{"formula": "hexagonal Fe₆ScSi₆", "sg": "P6/mmm", "xc": "r²SCAN", "mean interband ε2 from 800 to 2500 nm": 35}
{"formula": "monoclinic Au₆Cu₂Ge", "sg": "C2/m", "xc": "r²SCAN", "mean interband ε2 from 800 to 2500 nm": 42}
{"formula": "Ca2YRh4Sb3", "sg": "P-4m2", "xc": "r²SCAN", "mean interband ε2 from 800 to 2500 nm": 28}
{"formula": "MgCoGe2", "sg": "Cmcm", "xc": "r²SCAN", "mean interband ε2 from 800 to 2500 nm": 21}
{"formula": "tetragonal GaSc", "sg": "P4/mmm", "xc": "r²SCAN", "mean interband ε2 from 800 to 2500 nm": 31}
{"formula": "monoclinic Ag₂Si₄Sr₃", "sg": "C2/m", "xc": "r²SCAN", "mean interband ε2 from 800 to 2500 nm": 12}
{"formula": "rhombohedral CNb₂Sb₂", "sg": "R3̄m", "xc": "r2SCAN+rVV10", "mean interband ε2 from 800 to 2500 nm": 30}
{"formula": "Sc3As2Te", "sg": "I4/mmm", "xc": "r²SCAN", "mean interband ε2 from 800 to 2500 nm": 4.3}
{"formula": "monoclinic O₄PtRh", "sg": "P2/m", "xc": "r²SCAN", "mean interband ε2 from 800 to 2500 nm": 8.4}
{"formula": "monoclinic ordered BaIn₁.₅Ga₀.₅", "sg": "Cm", "xc": "r²SCAN", "mean interband ε2 from 800 to 2500 nm": 26}
{"formula": "Ti3Ir2Ge3", "sg": "P-62m", "xc": "r²SCAN", "mean interband ε2 from 800 to 2500 nm": 22}
{"formula": "tetragonal Cu₂HfPd₅", "sg": "I4/mmm", "xc": "r²SCAN", "mean interband ε2 from 800 to 2500 nm": 43}
{"formula": "monoclinic Nb₂PtSi₂", "sg": "C2/m", "xc": "r²SCAN", "mean interband ε2 from 800 to 2500 nm": 41}
{"formula": "monoclinic AuLaPt", "sg": "C2/m", "xc": "r²SCAN", "mean interband ε2 from 800 to 2500 nm": 25}
{"formula": "trigonal Hf₆N", "sg": "P3̄1c", "xc": "r²SCAN", "mean interband ε2 from 800 to 2500 nm": 35}
{"formula": "tetragonal ordered Mg₀.₅Zn₀.₅Pd₇", "sg": "P4/mmm", "xc": "r²SCAN", "mean interband ε2 from 800 to 2500 nm": 54}
{"formula": "orthorhombic B₂Sc₂Zn", "sg": "Cmmm", "xc": "r²SCAN", "mean interband ε2 from 800 to 2500 nm": 16}
{"formula": "Y2WIr3", "sg": "P63/mmc", "xc": "r²SCAN", "mean interband ε2 from 800 to 2500 nm": 25}
{"formula": "tetragonal ordered Zr₀.₅Ti₂.₅Ru₂", "sg": "P4/mmm", "xc": "r²SCAN", "mean interband ε2 from 800 to 2500 nm": 35}
{"formula": "tetragonal C₂TaZr", "sg": "P4/mmm", "xc": "r²SCAN", "mean interband ε2 from 800 to 2500 nm": 8.4}
{"formula": "tetragonal PdPt₅", "sg": "P4/mmm", "xc": "r²SCAN", "mean interband ε2 from 800 to 2500 nm": 52}
{"formula": "tetragonal AgAu₉Pd₂", "sg": "P4/mmm", "xc": "r²SCAN", "mean interband ε2 from 800 to 2500 nm": 15}
{"formula": "hexagonal Ga₃NiRh₂Zr₃", "sg": "P6̄2m", "xc": "r²SCAN", "mean interband ε2 from 800 to 2500 nm": 27}
{"formula": "tetragonal CoPRh", "sg": "P4/nmm", "xc": "r²SCAN", "mean interband ε2 from 800 to 2500 nm": 24}
{"formula": "orthorhombic CaCuLaSi₃", "sg": "Fmmm", "xc": "r²SCAN", "mean interband ε2 from 800 to 2500 nm": 16}
{"formula": "orthorhombic IrLaMg", "sg": "Pnma", "xc": "r²SCAN", "mean interband ε2 from 800 to 2500 nm": 37}
{"formula": "orthorhombic Cu₃Ni", "sg": "Imm2", "xc": "r²SCAN", "mean interband ε2 from 800 to 2500 nm": 33}
{"formula": "Pt3Ge2Si2", "sg": "C2/m", "xc": "r²SCAN", "mean interband ε2 from 800 to 2500 nm": 29}
{"formula": "orthorhombic HfIrSc", "sg": "Pnma", "xc": "r²SCAN", "mean interband ε2 from 800 to 2500 nm": 24}
{"formula": "rhombohedral MgTe₃Y₂", "sg": "R3̄c", "xc": "r2SCAN+rVV10", "mean interband ε2 from 800 to 2500 nm": 11}
{"formula": "orthorhombic Ag₅AlLa₆", "sg": "Cmmm", "xc": "r²SCAN", "mean interband ε2 from 800 to 2500 nm": 33}
{"formula": "tetragonal Mg₄ScY₃", "sg": "P4/mmm", "xc": "r²SCAN", "mean interband ε2 from 800 to 2500 nm": 21}